Calculated properties

* Li3As4O12 in C2/m: r2SCAN+rVV10 rigidity modulus 52 GPa, Young's modulus (Y) 132 GPa
* MnBrCl in Pmmn: r2SCAN+rVV10 rigidity modulus 7 GPa, Young's modulus (Y) 18 GPa
* C6H6N4S2 in P21/c: r2SCAN+rVV10 rigidity modulus 9.0 GPa, Young's modulus (Y) 23.4 GPa, Poisson ratio (ν) 0.30, crystal density 1.76 g/cc, incompressibility K 18.7 GPa, universal anisotropy index A^U 4.3
* C18H28Cl4N4O10S2Zn in P-1: r2SCAN+rVV10 rigidity modulus 4.8 GPa, Young's modulus (Y) 13.0 GPa, Poisson ratio (ν) 0.35, crystal density 1.81 g/cc, incompressibility K 12.9 GPa, universal anisotropy index A^U 4.6
* Mn2CoGe2 in Pnma: DFT (r2SCAN) rigidity modulus 72 GPa, Young's modulus (Y) 175 GPa
* BiCuP2Te6 in R-3: r2SCAN+rVV10 rigidity modulus 13 GPa, Young's modulus (Y) 33 GPa
* Ca3YS4 in Cmmm: DFT (r2SCAN) rigidity modulus 48.5 GPa, Young's modulus (Y) 118 GPa, Poisson ratio (ν) 0.22, crystal density 3.13 g/cc, incompressibility K 70.1 GPa, universal anisotropy index A^U 0.48
* ScCu2Al in Fm-3m: DFT (r2SCAN) rigidity modulus 57 GPa, Young's modulus (Y) 147 GPa